Simulation summary

DFT-r2SCAN predicts that LuIn3 in Pm-3m, #221 has a real part of the dielectric function at 633 nm of -18 and a dielectric loss factor ε″ at 633 nm wavelength of 32.
DFT-r2SCAN gives Hf8Al in I4/mmm a real part of the dielectric function at 633 nm of -6.6 and a dielectric loss factor ε″ at 633 nm wavelength of 18.
DFT-r2SCAN gives MgZrNiCu in F-43m, #216 a real part of the dielectric function at 633 nm of 2.4 and a dielectric loss factor ε″ at 633 nm wavelength of 16.
DFT-r2SCAN gives ZrMnGe in P4/nmm a real part of the dielectric function at 633 nm of 1.9 and a dielectric loss factor ε″ at 633 nm wavelength of 19.
DFT-r2SCAN predicts that RhInSn3 in C2/m, #12 has a real part of the dielectric function at 633 nm of -6.1 and a dielectric loss factor ε″ at 633 nm wavelength of 37.
r2SCAN+rVV10 predicts that LaMg2Bi2 in Cmcm, #63 has a real part of the dielectric function at 633 nm of 6.5 and a dielectric loss factor ε″ at 633 nm wavelength of 24.
DFT-r2SCAN predicts that YIrBN in P4/nmm, #129 has a real part of the dielectric function at 633 nm of 2.2 and a dielectric loss factor ε″ at 633 nm wavelength of 9.1.
DFT-r2SCAN predicts that V12RuSi3 in Pmmm, #47 has a real part of the dielectric function at 633 nm of -6.4 and a dielectric loss factor ε″ at 633 nm wavelength of 30.
DFT-r2SCAN predicts that Sr2CaPd6PtB2 in R-3m, #166 has a real part of the dielectric function at 633 nm of -1.7 and a dielectric loss factor ε″ at 633 nm wavelength of 17.
DFT-r2SCAN predicts that Co3Pt in I4/mmm, #139 has a real part of the dielectric function at 633 nm of -9.7 and a dielectric loss factor ε″ at 633 nm wavelength of 22.
DFT-r2SCAN gives Y2Rh5Ga4 in Fmmm, #69 a real part of the dielectric function at 633 nm of -3.6 and a dielectric loss factor ε″ at 633 nm wavelength of 18.
DFT-r2SCAN gives Hf3Zr2Mn in Cmmm a real part of the dielectric function at 633 nm of 2.8 and a dielectric loss factor ε″ at 633 nm wavelength of 24.